CeIBr in P6$_{3}$/mmc; r2SCAN+rVV10; magnetic moment: 0.01 μB per formula unit
α-BaZn$_{2}$As$_{2}$ in Pnma; r2SCAN+rVV10; magnetic moment: 0.00 μB per formula unit
Mn2YSi2 in I4/mmm, tetragonal; LAK (remark: other calculations of this phase find no net moment); magnetic moment: 4.39 μB per formula unit
manganese telluride in Fm$\bar{3}$m; DFT (PBEsol) (remark: not the ground state); magnetic moment: 4.23 μB per formula unit